crystal  symmetry  system  theory  remark  result
Lu2Nb3N  P4/nmm  -  r2SCAN meta-GGA  -  formation energy -0.7 eV/atom
orthorhombic B2 Nb1 O6 Tl1  #33  -  r2SCAN meta-GGA  -  isochoric specific heat at 298 K 0.390 J/(g K)
tetragonal Co5 Fe11  #123  -  r2SCAN meta-GGA  -  log moment slope with log volume 0.51; hydrostatic bulk modulus 190 GPa
TiIrZn  P-3m1  -  r2SCAN meta-GGA  -  mean Bader basin volume (Ti) 9.1 Å³; mean Bader basin volume (Ir) 22.2 Å³; mean Bader basin volume (Zn) 12.3 Å³
rhombohedral Ba₂BiSbO₆  -  -  HSE06 hybrid DFT  -  computed band gap 2.9 eV
amorphous Ti₀.₉Ga₀.₁O₁.₉₅ on a gallium nitride substrate  -  -  r2SCAN with hybrid band edges  a learned potential made the glass; this method failed a lab check: barrier for electrons  electron barrier 0.733 eV
triclinic Br3 Cl2 Os1  #2  -  r2SCAN+rVV10  -  energy above hull 3 meV/atom; cohesive energy 3.01 eV/atom; density 5.12 g/cm³; formation energy with spin-orbit coupling -0.399 eV/atom
Ni5Ga6  Immm  -  r2SCAN meta-GGA  -  bulk modulus 158 GPa
(101̄0)-oriented hexagonal Pd1 Pt3 surface  #194  9.4 Å film  DFT-LDA  -  work function 5.8 eV
tetragonal Au2 In1 Pd1  #139  -  DFT (PBEsol)  -  lowest optical phonon at the zone centre (negative if imaginary) 59.94 cm⁻¹; resistivity from phonons at 300 K (in the basal plane) 8.277 μΩ cm; resistivity from phonons at 300 K (along c) 9.621 μΩ cm; electron-phonon coupling constant λ 0.406; electrons' mean free path at 300 K 11.16 nm
trigonal C2 N5 V2 W5  #156  Ti_{W} center (site 3 of 5), 20% Ti  MS2  -  density of states within about 0.4 eV of the Fermi level 0.437 states/eV per atom
tetragonal Mo2 Na1 O8 Yb1  #82  -  r2SCAN meta-GGA  -  formation energy -2.5 eV/atom
(101̄0)-oriented trigonal In2 P1 Sb1 surface  #164  3.4 Å film  HSE06 hybrid DFT  -  computed band gap 0.0 eV
LiAuF6  R-3  -  r2SCAN meta-GGA  -  electron density of states mass 27 m_e; effective density of conduction states at 300 K 3.5e+21 per cm³; distance to the next conduction band 0.00 eV; hole mass 3.8 m_e; hole density of states mass 9.1 m_e; effective density of valence states at 300 K 6.9e+20 per cm³
YRu4B4  I41/acd  (101) surface, ending in YB over B  r2SCAN meta-GGA  -  work function 3.9 eV
orthorhombic Bi1 Li1 Yb1  #62  -  r2SCAN + SOC  The undoped crystal's own electrons and holes change the coefficient by 10 μV/K or more up to 10²¹ per cm³ at 300 K, up to 10²¹ at 600 K and up to 10²¹ at 900 K, and the second set's often at heavier doping and lower temperature too. Those values, of which some even have their sign reversed, hang on the overlap, and on giving electrons and holes the same relaxation time. r2SCAN can close a real gap; The holes are so heavy that they may hop rather than move in bands, which the calculation assumes  undoped Seebeck coefficient (300 K) -71 μV/K; undoped Seebeck coefficient (600 K) -75 μV/K; undoped Seebeck coefficient (900 K) -72 μV/K
hexagonal Ce1 Pb1 Rh1  #189  -  r2SCAN meta-GGA  -  electrons per atom (filled shells, Pb 6s) 1.4; band centre from the Fermi level (filled shells, Pb 6s) -8.88 eV; electrons per atom (filled shells, Pb 6p) 2.5; band centre from the Fermi level (filled shells, Pb 6p) -2.43 eV
Cu2NiSiO5  C2/c  -  r2SCAN+U  -  shear modulus 42 GPa; Young's modulus 112 GPa
trigonal Ag1 B2 Cu1 F8  #164  -  r2SCAN meta-GGA  -  formation energy -2.4 eV/atom
rhombohedral As1 Ga2 In3 N4  #160  +2.25% uniaxial strain along [0001]  HISS  -  density of states within about 0.2 eV of the Fermi level 0.053 states/eV per atom; energy relative to the unstrained cell 5.314 meV/atom; uniaxial stress, positive in tension 4.821 GPa
trigonal Au6 Ca2 Sn1  #164  -  HSE06 hybrid DFT  -  computed band gap 0.0 eV
Zr6CSb  R-3  -  DFT (PBEsol)  -  formation energy -0.4 eV/atom
orthorhombic dihydrogen selenide  #57  -  r2SCAN+rVV10  -  mean Bader charge (H) -0.04 e; mean Bader charge (Se) 0.07 e
(331)-oriented cubic Cu4 Gd1 Pd1 surface  #216  -  r2SCAN meta-GGA  -  surface energy 1.6 J/m2